Simulation summary

Ag$_{12}$InAl$_3$ in P4/mmm, no. 123 by DFT (r2SCAN) -> Fermi-level density of states 0.28 per eV per atom
TiTa$_4$Nb$_4$ in I4/mmm, no. 139 by DFT (r2SCAN) -> Fermi-level density of states 1.32 per eV per atom
Cu$_7$Ge$_3$ in C2/m, no. 12 by DFT (r2SCAN) -> Fermi-level density of states 0.29 per eV per atom
HfTi3 in P63/mmc by DFT (r2SCAN) -> Fermi-level density of states 0.88 per eV per atom
Ca$_2$MgZn$_3$Ge$_4$ in P-4m2, no. 115 by DFT (r2SCAN) -> Fermi-level density of states 0.20 per eV per atom
CaRu$_2$Ga$_3$ in Cmcm, no. 63 by DFT (r2SCAN) -> Fermi-level density of states 0.46 per eV per atom
Gd$_4$Cu$_2$O in I4/mmm, no. 139 by DFT (r2SCAN) -> Fermi-level density of states 0.85 per eV per atom
LuAu$_4$ in I4/m, no. 87 by DFT (r2SCAN) -> Fermi-level density of states 0.27 per eV per atom